PBEsol+DMFT run on NiCaSi₂(001) slab [Cmcm], 7.8 Å thick film finished: electronic heat capacity coefficient γ = 5.692 mJ/(mol K²)
r²SCAN run on Ga₉Ag₂Sr₃ [Immm] finished: energy above hull = 41 meV/atom, cohesive energy = 3.03 eV/atom, states at Fermi level = 0.22 per eV per atom, unenhanced Sommerfeld coefficient = 7.3 mJ/(mol K²), density = 6.30 g/cm³
r²SCAN run on AuAg₂F₆ [P2₁/c] finished: energy above hull = 62 meV/atom, cohesive energy = 2.84 eV/atom, states at Fermi level = 0.15 per eV per atom, unenhanced Sommerfeld coefficient = 3.15 mJ/(mol K²), density = 6.48 g/cm³, formation energy with spin-orbit coupling = -1.254 eV/atom
r2SCAN+rVV10 run on Am₂I₅ [P2₁/m] finished: energy above hull = 0.0 meV/atom, cohesive energy = 3.31 eV/atom, states at Fermi level = 1.02 per eV per atom, unenhanced Sommerfeld coefficient = 16.73 mJ/(mol K²), density = 6.68 g/cm³, formation energy with spin-orbit coupling = -1.498 eV/atom